Computed values

[r2SCAN+rVV10] rhombohedral La8GeSe3S4 (No. 166): plasma frequency = 3.18 eV, rms Fermi velocity = 4.91 ×10⁵ m/s, resistivity times mean free path = 25.5 ×10⁻¹⁶ Ω m², lowest plasma frequency = 2.98 eV, highest plasma frequency = 3.27 eV, resistivity times mean free path along best axis = 24.2 ×10⁻¹⁶ Ω m²
[r²SCAN] hexagonal ScPt2Ga (No. 194): electrons per atom (filled shells, Ga 4p) = 2.3, band centre from the Fermi level (filled shells, Ga 4p) = -3.86 eV
[r²SCAN] monoclinic Sr3Pd2Ga4 (No. 12): permittivity at 633 nm (ε1) = -10, permittivity at 633 nm (ε2) = 9.6
[r²SCAN] orthorhombic V3B4 (No. 71): elastic constant (C44) = 239 GPa, elastic constant (C55) = 246 GPa, elastic constant (C66) = 279 GPa
[r²SCAN] Na2CdCl4 (Pbam): volume = 24 Å³ per atom
[r²SCAN] hexagonal Pt6AgAuB2 (No. 191): interband ε2 (3 eV) = 10, interband ε2 (5 eV) = 6.5
[r²SCAN] trigonal Zn4MnS5 (No. 156): energy above hull = 9 meV/atom, cohesive energy = 3.39 eV/atom, density = 3.97 g/cm³
[r2SCAN+rVV10] triclinic La4ScGa3O12 (No. 2): formation energy = -3.3 eV per atom
[r2SCAN+rVV10 with HSE06 band edges] Fm-3m lithium bromide (100)/Fm-3m barium telluride (100) heterostructure: valence offset (film less substrate) = -1.92 eV, conduction offset (film less substrate) = 2.17 eV
[r2SCAN+U] trigonal MnTiTeO6 (No. 163): rms displacement along one axis at 0 K (Mn) = 0.046 Å, rms displacement along one axis at 0 K (Ti) = 0.041 Å, rms displacement along one axis at 0 K (Te) = 0.030 Å, rms displacement along one axis at 0 K (O) = 0.054 Å
[HSE] rhombohedral Zn2ScIn3O8 (No. 166): formation energy = -1.9 eV per atom
[HSE06 with spin–orbit coupling] antiperovskite Sc3AlC (No. 221), p-type transport: Seebeck coefficient at 900 K (doping 1e+18 per cm³) = -26 μV/K, Seebeck coefficient at 900 K (doping 1e+19 per cm³) = -25 μV/K, Seebeck coefficient at 900 K (doping 1e+20 per cm³) = -13 μV/K, Seebeck coefficient at 900 K (doping 1e+21 per cm³) = 80 μV/K
[r²SCAN] orthorhombic CaCu5P2 (No. 71): interband ε2 (0.5 eV) = 29, interband ε2 (0.75 eV) = 24, interband ε2 (1 eV) = 19, interband ε2 (1.25 eV) = 12, interband ε2 (1.5 eV) = 7.8, interband ε2 (2 eV) = 6.1
[r²SCAN] hexagonal CeCuCd (No. 189): mean Bader basin volume (Ce) = 23.0 Å³, mean Bader basin volume (Cu) = 20.5 Å³, mean Bader basin volume (Cd) = 24.1 Å³
[r2SCAN+U] monoclinic LaMnF5 (No. 15): rms displacement along one axis at 298 K (La) = 0.090 Å, rms displacement along one axis at 298 K (Mn) = 0.095 Å, rms displacement along one axis at 298 K (F) = 0.167 Å
[LDA] trigonal Mg2HfN2 (No. 164), compare: mixture: volume in LDA = 12.88 Å³ per atom, formation energy in LDA = -1.331 eV per atom